Formula  Symmetry  Functional  Result
Ti$_{3}$Sc$_{4}$O$_{12}$  R$\bar{3}$, no. 148  GGA-PBE  unit cell volume (hexagonal axes) 621.0 Å³; number of formula units Z 3; volume per atom 10.89 Å³
Mo$_{2}$SSe$_{3}$  P$\bar{3}$m1, no. 164  PBE+D3(BJ)  unit cell volume 229.2 Å³; number of formula units Z 2
ordered Ge$_{0.125}$Si$_{0.875}$C  P3m1, no. 156  PET-OMat-S (machine-learned potential)  unit cell volume 171.0 Å³; number of atoms in the cell 16
CrLa$_{31}$  Pm$\bar{3}$m, no. 221  GGA-PBEsol  unit cell volume 1051 Å³; number of formula units Z 1
TiTa2Nb3N6  P3m1  GGA-PBEsol  unit cell volume (Z = 1) 125.7 Å³
In$_{3}$ClBr$_{2}$  P$\bar{6}$m2, no. 187  GGA-PBE  unit cell volume 216.5 Å³; number of formula units Z 1; volume per atom 36.09 Å³
Mg4MoO3N2  P63/mmc  r²SCAN  unit cell volume (Z = 2) 187.8 Å³; volume per atom 9.390 Å³
NbTaLi$_{2}$O$_{6}$  C2/c, no. 15  MACE-MPA-0 (machine-learned potential)  unit cell volume 505.9 Å³; number of atoms in the cell 40; volume per atom 12.65 Å³
BaS  P63/mmc  GGA-PBEsol  unit cell volume (4 atoms) 124.5 Å³
Ag$_{3}$P  Pm$\bar{3}$m, no. 221  r²SCAN  unit cell volume 108.8 Å³; number of formula units Z 1
Ra(OH)2  C2  r2SCAN+rVV10  unit cell volume (Z = 2) 143.7 Å³
TiNb$_{2}$Ta$_{2}$C$_{5}$  C2/m, no. 12  r²SCAN  unit cell volume 220.2 Å³; number of formula units Z 2; volume per atom 11.01 Å³
B1 HfN  -  RPBE+SOC  unit cell volume 95.59 Å³; number of formula units Z 4
Cr6Co6C  Fd-3m  GGA-PBE  unit cell volume 1104 Å³; number of atoms in the cell 104
GaInAs$_{2}$  P3m1, no. 156  vdW-DF-cx  unit cell volume 210.9 Å³; number of formula units Z 2
Cs$_{2}$GeF$_{6}$  Fm$\bar{3}$m, no. 225  GGA-PBEsol  unit cell volume (Z = 4) 711.2 Å³; volume per atom 19.76 Å³
In2Ga3N5  C2  PBE+D3  unit cell volume 266.5 Å³; number of atoms in the cell 20
cubic KPN2  Fd-3m, cubic  r²SCAN  unit cell volume (32 atoms) 405.6 Å³
GaFe$_{6}$V$_{5}$  Immm, no. 71  r²SCAN  unit cell volume 303.4 Å³; number of formula units Z 2; volume per atom 12.64 Å³
NiMgGe  Pnma, no. 62  OFR2  unit cell volume 176.8 Å³; number of formula units Z 4
Bi$_{2}$MnBa$_{3}$O$_{9}$  P$\bar{3}$m1, no. 164  r²SCAN  unit cell volume (Z = 1) 221.8 Å³
Zr$_{3}$HfBa$_{4}$O$_{12}$  Im$\bar{3}$m, no. 229  DFT-LDA  unit cell volume (40 atoms) 572.5 Å³
AlGa$_{4}$AsSb$_{4}$  Cm, no. 8  N12  unit cell volume (20 atoms) 548.3 Å³
cubic SrMoO3  Pm-3m  GGA-PBE  unit cell volume 64.44 Å³; number of formula units Z 1
BaGeTeO$_{6}$  P$\bar{6}$c2, no. 188  r²SCAN  unit cell volume (18 atoms) 263.4 Å³
ScAgI4  P2/m  PET-OMat-S+D3(BJ) (machine-learned potential)  unit cell volume (6 atoms) 202.9 Å³
In$_{3}$Co$_{4}$Mn  C2/m, no. 12  GGA-PBEsol  unit cell volume (Z = 2) 219.6 Å³
ReInSr$_{2}$N$_{4}$  P$\bar{1}$, no. 2  r²SCAN  unit cell volume (Z = 2) 292.2 Å³
Fe$_{2}$Sr$_{2}$OS$_{2}$Cl$_{2}$  I4/mmm, no. 139  r2SCAN+rVV10  unit cell volume 342.8 Å³; number of formula units Z 2; volume per atom 19.04 Å³
HgPbTe$_{2}$  P3m1, no. 156  r2SCAN+D3(BJ)  unit cell volume (8 atoms) 306.5 Å³
SrK$_{3}$  Pm$\bar{3}$m, no. 221  GGA-PBEsol  unit cell volume (4 atoms) 261.7 Å³
CdAg$_{2}$GeS$_{2}$Te$_{2}$  Fmm2, no. 42  GGA-PBEsol  unit cell volume (32 atoms) 846.2 Å³